First-principles data

Calculations on hexagonal Ba-Au-Zn-Sn compound Ba2AuZnSn2 (space group P-6m2, #187) with DFT-r2SCAN yield a mean Bader atomic volume of barium of 29.8 Å^3, a mean Bader atomic volume of gold of 32.7 Å^3, a mean Bader atomic volume of zinc of 25.0 Å^3 and a mean Bader atomic volume of tin of 37.6 Å^3.

Calculations on tetragonal Sr-Pt-Ga compound SrPt2Ga2 (space group I4/mmm, #139) with DFT-r2SCAN yield a Vzz at the Sr nucleus of -4.56 ×10²¹ V/m², an asymmetry parameter η of the Sr EFG tensor of 0.00, an unsigned quadrupole coupling constant (QCC) of Sr of 33.6 MHz, a highest Sr NQR frequency of 5.61 MHz and a Vzz at the Ga nucleus of -0.04 ×10²¹ V/m².

Calculations on I-42d CdSnAs2 (101) on top of I-42d AgGaTe2 (101), fit 2 with r²SCAN+rVV10 with HSE06 band edges (remark: this method missed its lab check) yield a VBO (CdSnAs2 relative to AgGaTe2) of 0.28 eV and a CBO (CdSnAs2 relative to AgGaTe2) of -0.59 eV.

With DFT-r2SCAN, we obtain for K2NaCrH6 (space group Fm-3m) an average Bader charge of K of 0.80 e, an average Bader charge of Na of 0.84 e, an average Bader charge of Cr of 1.27 e and an average Bader charge of H of -0.62 e.

Calculations on C8H8OS2 (space group P-1) (+0.5% biaxial strain in the (001) plane) with r²SCAN+D3(BJ)-ATM yield an orientationally averaged effective hole mass (harmonic average) of 4.438 m0, a strain energy per atom of 0.008 meV per atom and an average in-plane stress (σxx + σyy)/2 (tensile > 0) of 0.161 GPa.

Calculations on HfZr2Co2Pd2As4 (space group Pm) with DFT-r2SCAN yield a plasma energy of 0.95 eV, a Fermi velocity vF (rms) of 1.45 ×10⁵ m/s, a λ × ρ0 of 88.1 ×10⁻¹⁶ Ω m², a minimum unscreened plasma frequency of 0.89 eV, a Drude plasma energy (maximum over directions) of 1.01 eV and a resistivity–mean free path product along the best axis of 81.2 ×10⁻¹⁶ Ω m².

With DFT-r2SCAN, we obtain for monoclinic BeGeAsP (space group Cc, #9) a maximum e33 over all directions of 0.21 C m⁻², a maximum longitudinal piezoelectric coefficient d33* of 1.3 pC/N, a largest shear component of the piezoelectric strain tensor of 1.9 pC/N, a magnitude of dh of 0.6 pC/N, a longitudinal g_max of 12.4 mV m/N and a highest thickness coupling coefficient k_t² of 0.2 %.

Calculations on orthorhombic rubidium copper tantalum selenide Rb2CuTaSe4 (space group Fddd, #70) with r²SCAN+rVV10 yield an elastic stiffness constant C11 of 71.2 GPa, an elastic stiffness constant C12 of 16.6 GPa, an elastic stiffness constant C13 of 11.5 GPa, an elastic stiffness constant C22 of 28.3 GPa, an elastic stiffness constant C23 of 10.2 GPa and an elastic stiffness constant C33 of 33.3 GPa.

With r²SCAN+rVV10, we obtain for triclinic C25H30Ag2B2F8N10O2 (space group P1, #1) a distance to the convex hull of 248 meV per atom, a cohesive energy of 4.79 eV atom⁻¹ and a calculated density of 2.01 g cm⁻³.

Calculations on a Si-on-Hf substitution complexed with an Al-on-Hf substitution (Si_Hf–Al_Hf) in o-HfO2 (space group Pca21, #29) with DFT-HSE06 (remark: shallow levels aren't counted) yield a min. stable charge state of -3 e.

With r²SCAN+U, we obtain for monoclinic NpV2PoO8 (space group Cm, #8) an abs(m_spin) on Np (SOC) of 3.05 μB and a total spin magnetic moment with spin-orbit coupling of 4.75 μB per formula unit.

Calculations on hexagonal niobium indium boride Nb2InB (space group P63/mmc, #194) with DFT-r2SCAN yield an unsigned quadrupole coupling constant (QCC) of In of 399 MHz, a highest In NQR frequency of 66.4 MHz, a Vzz at the B nucleus of 0.06 ×10²¹ V/m², an asymmetry parameter η of the B EFG tensor of 0.00, an unsigned quadrupole coupling constant (QCC) of B of 0.061 MHz and a highest B NQR frequency of 0.030 MHz.